{"compound": "C15H6BrNO3", "space_group": "P-1, triclinic", "method": "r²SCAN+rVV10 shifted to the HSE06 gap", "calculated excess of the optical onset over the energy gap [eV]": 0.45, "optical absorption edge at 10 μm⁻¹ (direct transitions only) [eV]": 2.69, "direct absorption coefficient at 589 nm [per μm]": 0.00, "ideal solar cell efficiency for a 0.5 μm thick absorber with direct absorption only [%]": 7.4}
{"compound": "Rb3Pa3UN8", "space_group": "R-3m, rhombohedral", "method": "r²SCAN shifted to the HSE06 gap + SOC", "calculated excess of the optical onset over the energy gap [eV]": 0.39, "optical absorption edge at 10 μm⁻¹ (direct transitions only) [eV]": 3.61, "direct absorption coefficient at 589 nm [per μm]": 0.00, "ideal solar cell efficiency for a 0.5 μm thick absorber with direct absorption only [%]": 5.4}
{"compound": "HgIn4Br4", "space_group": "C2/m, monoclinic", "method": "r²SCAN+rVV10 shifted to the HSE06 gap", "calculated excess of the optical onset over the energy gap [eV]": 0.04, "optical absorption edge at 10 μm⁻¹ (direct transitions only) [eV]": 2.01}
{"compound": "Ba3Al2MoO8", "space_group": "P-3m1, trigonal", "method": "r²SCAN+U shifted to the HSE06 gap", "calculated excess of the optical onset over the energy gap [eV]": 0.26, "optical absorption edge at 10 μm⁻¹ (direct transitions only) [eV]": 4.60, "direct absorption coefficient at 589 nm [per μm]": 1.7, "ideal solar cell efficiency for a 0.5 μm thick absorber with direct absorption only [%]": 13.5}
{"compound": "BiCuCr2O8", "space_group": "I-4m2, tetragonal", "method": "r²SCAN+U shifted to the HSE06 gap", "calculated excess of the optical onset over the energy gap [eV]": 0.01, "optical absorption edge at 10 μm⁻¹ (direct transitions only) [eV]": 1.69, "direct absorption coefficient at 589 nm [per μm]": 9.1, "ideal solar cell efficiency for a 0.5 μm thick absorber with direct absorption only [%]": 32.6}
{"compound": "FeCr2V3(PO4)6", "space_group": "P1, triclinic", "method": "r²SCAN+U shifted to the HSE06 gap", "calculated excess of the optical onset over the energy gap [eV]": 0.09, "optical absorption edge at 10 μm⁻¹ (direct transitions only) [eV]": 3.82, "direct absorption coefficient at 589 nm [per μm]": 0.00, "ideal solar cell efficiency for a 0.5 μm thick absorber with direct absorption only [%]": 11.9}
{"compound": "trigonal selenium", "space_group": "P3121, trigonal", "method": "r²SCAN+rVV10 shifted to the HSE06 gap", "calculated excess of the optical onset over the energy gap [eV]": 0.16, "optical absorption edge at 10 μm⁻¹ (direct transitions only) [eV]": 2.09, "direct absorption coefficient at 589 nm [per μm]": 11, "ideal solar cell efficiency for a 0.5 μm thick absorber with direct absorption only [%]": 24.9}
{"compound": "AcCo4O8", "space_group": "C2/m, monoclinic", "method": "r²SCAN+U shifted to the HSE06 gap", "calculated excess of the optical onset over the energy gap [eV]": 0.32, "optical absorption edge at 10 μm⁻¹ (direct transitions only) [eV]": 2.72, "direct absorption coefficient at 589 nm [per μm]": 0.00, "ideal solar cell efficiency for a 0.5 μm thick absorber with direct absorption only [%]": 9.4}
{"compound": "Na2PuF8", "space_group": "I4/mmm", "method": "r²SCAN shifted to the HSE06 gap", "calculated excess of the optical onset over the energy gap [eV]": 0.10, "optical absorption edge at 10 μm⁻¹ (direct transitions only) [eV]": 3.54, "direct absorption coefficient at 589 nm [per μm]": 0.00, "ideal solar cell efficiency for a 0.5 μm thick absorber with direct absorption only [%]": 4.8}
{"compound": "K3DyBi2Se6", "space_group": "C2/m, monoclinic", "method": "r²SCAN+rVV10 shifted to the HSE06 gap", "remark": "4f levels left out", "calculated excess of the optical onset over the energy gap [eV]": 0.45, "optical absorption edge at 10 μm⁻¹ (direct transitions only) [eV]": 3.01, "direct absorption coefficient at 589 nm [per μm]": 0.00, "ideal solar cell efficiency for a 0.5 μm thick absorber with direct absorption only [%]": 5.0}
{"compound": "CaAuScTe3", "space_group": "P21/m, monoclinic", "method": "r²SCAN shifted to the HSE06 gap + SOC", "calculated excess of the optical onset over the energy gap [eV]": 0.10, "optical absorption edge at 10 μm⁻¹ (direct transitions only) [eV]": 1.90, "direct absorption coefficient at 589 nm [per μm]": 17, "ideal solar cell efficiency for a 0.5 μm thick absorber with direct absorption only [%]": 10.6}
{"compound": "Sr2PdTiO6", "space_group": "P21/c, monoclinic", "method": "r²SCAN shifted to the HSE06 gap", "calculated excess of the optical onset over the energy gap [eV]": 0.10, "optical absorption edge at 10 μm⁻¹ (direct transitions only) [eV]": 2.96, "direct absorption coefficient at 589 nm [per μm]": 0.00, "ideal solar cell efficiency for a 0.5 μm thick absorber with direct absorption only [%]": 13.0}
{"compound": "Li3Nb2VO6", "space_group": "C2/m, monoclinic", "method": "r²SCAN+U shifted to the HSE06 gap", "calculated excess of the optical onset over the energy gap [eV]": 0.11, "optical absorption edge at 10 μm⁻¹ (direct transitions only) [eV]": 1.90, "ideal solar cell efficiency for a 0.5 μm thick absorber with direct absorption only [%]": 28.4}
{"compound": "Cs2CoNbS4", "space_group": "P-1, triclinic", "method": "r²SCAN+rVV10 shifted to the HSE06 gap", "calculated excess of the optical onset over the energy gap [eV]": 0.07, "direct absorption coefficient at 589 nm [per μm]": 0.00, "ideal solar cell efficiency for a 0.5 μm thick absorber with direct absorption only [%]": 10.4}
{"compound": "RbAu2As", "space_group": "Cmcm, orthorhombic", "method": "r²SCAN+rVV10 shifted to the HSE06 gap", "calculated excess of the optical onset over the energy gap [eV]": 0.27, "optical absorption edge at 10 μm⁻¹ (direct transitions only) [eV]": 2.05, "direct absorption coefficient at 589 nm [per μm]": 12, "ideal solar cell efficiency for a 0.5 μm thick absorber with direct absorption only [%]": 23.1}
{"compound": "C12H14N2O2", "space_group": "P-1, triclinic", "method": "r²SCAN+rVV10 shifted to the HSE06 gap", "calculated excess of the optical onset over the energy gap [eV]": 0.05, "optical absorption edge at 10 μm⁻¹ (direct transitions only) [eV]": 3.08, "direct absorption coefficient at 589 nm [per μm]": 0.00, "ideal solar cell efficiency for a 0.5 μm thick absorber with direct absorption only [%]": 5.1}